{"compound": "Mo15Ta", "space_group": "No. 221", "method": "DFT-HSE06", "remark": "without LO-TO splitting", "highest-frequency Γ mode without LO–TO splitting [cm-1]": 279}
{"compound": "Ag2SeCl", "space_group": "No. 14", "method": "DFT-r2SCAN", "electron effective mass along a direction 5° from [10−1] [m_0]": 0.51, "effective electron mass in the b direction [m_0]": 0.88, "electron effective mass along a direction 4° from [101] [m_0]": 3.3}
{"compound": "Ir2V2Y", "space_group": "No. 139", "method": "r²SCAN+SOC", "MAE density [MJ/m³]": -1.71, "magnetocrystalline anisotropy (MCA) [meV per magnetic atom]": -0.48}
{"compound": "IrYCaGe2", "space_group": "No. 12", "method": "DFT-r2SCAN", "shear modulus G [GPa]": 40.7, "elastic modulus (E) [GPa]": 106, "Poisson's ratio": 0.30, "theoretical density [g cm⁻³]": 7.33, "hydrostatic bulk modulus [GPa]": 88.2}
{"compound": "AlFeRuHf", "space_group": "No. 216", "method": "r²SCAN+SOC", "calculated band gap [eV]": 0.00}
{"compound": "NbCu2NdSr2O8", "space_group": "No. 140", "system": "(116) slab, terminated by a half layer of O over 2 O, from the bulk band edges", "method": "DFT-r2SCAN", "remark": "4f levels left out", "CBM depth below vacuum [eV]": 4.86}
{"compound": "ZnPtTi4", "space_group": "No. 65", "system": "in the unit cell of Hf4PtZn", "method": "r²SCAN+SOC", "density of states N(E) averaged over approximately E_F ± 0.2 eV [states/eV per atom]": 0.909}
{"compound": "PdSiTe", "space_group": "No. 29", "system": "(100) biaxial strain, ε = +3%", "method": "DFT-PBEsol", "remark": "doubtful: the average over energy may be far from the value at the Fermi level itself, and can even change the other way", "density of states N(E) averaged over approximately E_F ± 0.4 eV [states/eV per atom]": 0.229}
{"compound": "Sn5Se7", "space_group": "C2/m", "method": "r²SCAN+rVV10", "rms atomic displacement of tin per Cartesian direction at 0 K [Å]": 0.046, "rms atomic displacement of selenium per Cartesian direction at 0 K [Å]": 0.048}
{"compound": "R-3 La4Ti3O12(10-14) on Fd-3m Si(100)", "method": "r²SCAN+rVV10 with HSE06 band edges", "valence-band offset (La4Ti3O12 minus Si) [eV]": -3.31, "conduction-band offset (La4Ti3O12 minus Si) [eV]": 0.07}
{"compound": "In4PdSr", "space_group": "No. 63", "method": "DFT-r2SCAN", "a-axis resistivity at 300 K [μΩ-cm]": 14, "electrical resistivity along the b axis at 300 K [μΩ-cm]": 28, "ρ (I ∥ c) at 300 K [μΩ-cm]": 23}
{"compound": "WPO4F", "space_group": "No. 15", "method": "r²SCAN+U", "cell volume per atom [Å³/atom]": 13.5}
{"compound": "C6H8AgBrN2", "space_group": "No. 14", "method": "r²SCAN+rVV10", "electron effective mass along a direction 5° from [10−1] [m_0]": 3.7, "effective electron mass in the b direction [m_0]": 4.0, "electron mass in a direction 23° away from the perpendicular to the b–c plane [m_0]": 9.9}
{"compound": "tin-oxygen glass (33.3 at.% Sn and 66.7 at.% O)", "system": "Br_O, site average", "method": "DFT-r2SCAN", "remark": "the same calculation in HSE06 failed its lab check; a learned potential made the glass; only 1 of 6 sites gave a value", "(+/0) CTL above the VBM [eV]": 1.84, "(0/-) CTL above the VBM [eV]": 1.87}
{"compound": "ordered Si0.25Ge0.75S1.5Se0.5", "space_group": "No. 1", "method": "DFT-r2SCAN", "remark": "doubtful: it includes the strain energy of another functional's geometry", "ΔH_mix relative to Si2S3Se (Cm) and Ge2S3Se (Cm) [meV per atom]": 2.812}
{"compound": "V3W3Sn2", "space_group": "R32", "method": "DFT-r2SCAN", "V-site V_zz [×10²¹ V/m²]": -3.88, "η_Q(V)": 0.06, "magnitude of e²qQ/h at the V site [MHz]": 4.88, "V NQR frequency ν_NQR (highest line) [MHz]": 1.04, "W-site V_zz [×10²¹ V/m²]": -6.64, "η_Q(W)": 0.78}
{"compound": "Hf3P2", "space_group": "No. 62", "method": "DFT-r2SCAN", "g(E_F) [per eV per atom]": 0.41}
{"compound": "K2SeCl4", "space_group": "No. 139", "method": "PBE0", "calculated lowest direct band-gap energy E_dir [eV]": 4.267, "Hill shear modulus [GPa]": 6.16, "Young's modulus E in the Hill approximation [GPa]": 15.68, "elastic tensor component C11 [GPa]": 25.67, "elastic tensor component C12 [GPa]": 5.44, "elastic tensor component C13 [GPa]": 5.16}
{"compound": "CeLa2Tl3S6", "space_group": "No. 12", "method": "r²SCAN+rVV10", "number of electrons in occupied 6s states per Tl atom": 1.9, "band center ε_6s − E_VBM of occupied Tl states [eV]": -5.25, "number of electrons in occupied 6p states per Tl atom": 0.9, "number of electrons in occupied 5d states per La atom": 1.7, "number of electrons in occupied 4f states per La atom": 0.2, "band center ε_4f − E_VBM of occupied La states [eV]": -2.56}
{"compound": "Ta2Te2Se", "space_group": "No. 12", "method": "r²SCAN+rVV10", "calculated electronic band gap E_g with SOC included [eV]": 0.00}
{"compound": "Sn3IrLa4", "space_group": "No. 25", "method": "DFT-r2SCAN", "Fermi-level DOS projected onto La 5d orbitals (per eV per La atom)": 0.94, "Fermi-level DOS projected onto La 4f orbitals (per eV per La atom)": 0.084, "Fermi-level DOS projected onto Ir 5d orbitals (per eV per Ir atom)": 0.35, "Fermi-level DOS projected onto Sn 5s orbitals (per eV per Sn atom)": 0.018, "Fermi-level DOS projected onto Sn 5p orbitals (per eV per Sn atom)": 0.44}
{"compound": "IrTbSi3", "space_group": "No. 107", "method": "r²SCAN+SOC", "remark": "The undoped crystal's own electrons and holes change the coefficient by 10 μV/K or more up to 10²¹ per cm³ at 300 K, up to 10²¹ at 600 K and up to 10²¹ at 900 K, and the second set's often at heavier doping and lower temperature too. Those values hang on the overlap, and on giving electrons and holes the same relaxation time. In the DFT code and without spin-orbit coupling, HSE06 gives these bands no gap", "intrinsic thermopower at 300 K with a scattering rate proportional to the density of states [μV/K]": 6, "intrinsic thermopower at 600 K with a scattering rate proportional to the density of states [μV/K]": 11, "intrinsic thermopower at 900 K with a scattering rate proportional to the density of states [μV/K]": 15}
{"compound": "Zn2Sr2BaSi2", "space_group": "No. 166", "method": "r²SCAN+rVV10", "Fermi-level DOS projected onto Ba 5d orbitals (per eV per Ba atom)": 0.55, "Fermi-level DOS projected onto Sr 4d orbitals (per eV per Sr atom)": 0.43, "Fermi-level DOS projected onto Zn 3d orbitals (per eV per Zn atom)": 0.005, "Fermi-level DOS projected onto Si 3p orbitals (per eV per Si atom)": 0.13}
{"compound": "Ag3Cu8Y", "space_group": "No. 160", "method": "DFT-r2SCAN", "real part of the dielectric function at 633 nm": -9.0, "imaginary part of the dielectric constant at a wavelength of 633 nm": 12}
{"compound": "PdAgCaF6", "space_group": "No. 15", "method": "DFT-r2SCAN", "K_0 [GPa]": 42}
{"compound": "Fm-3m TiC(100) on P-62m CaAgP(10-10)", "method": "r²SCAN+rVV10", "remark": "this method failed a lab check: work of separation", "work of separation [J/m2]": 1.38}
{"compound": "In5Sn4Bi2", "space_group": "C2/m", "method": "DFT-r2SCAN", "ε″ (interband, 3 eV)": 6.4, "ε″ (interband, 5 eV)": 2.1}
{"compound": "ReFrF8", "space_group": "No. 129", "method": "DFT-r2SCAN", "closest Re–F contact distance [Å]": 1.89, "closest Fr–F contact distance [Å]": 3.24}
{"compound": "AuNi2Ba2", "space_group": "No. 71", "method": "DFT-r2SCAN", "volume-normalized absorption cross section of a small nanosphere in water (400–700 nm) [μm²/μm³]": 19, "volume-normalized absorption cross section of a small nanosphere in water (700–1350 nm) [μm²/μm³]": 6.3}
{"compound": "Al3RhIr2", "space_group": "No. 65", "system": "(001) biaxial strain, ε = -2%", "method": "MACE-MPA-0 (machine-learned potential)", "wavenumber of the lowest-lying optical phonon at the Brillouin zone centre (negative if imaginary) [cm-1]": 105.0}
{"compound": "DySBr", "space_group": "Pmmn", "system": "(001) surface", "method": "r²SCAN+rVV10", "E_surf [J/m2]": 0.11}
{"compound": "chalcopyrite silver aluminum selenide", "system": "T = 300 K", "method": "DFT-r2SCAN", "lattice thermal conductivity κ_L in the a direction [W/(m K)]": 0.91, "lattice thermal conductivity along the b axis [W/(m K)]": 0.91, "c-axis phonon thermal conductivity k_ph [W/(m K)]": 0.73}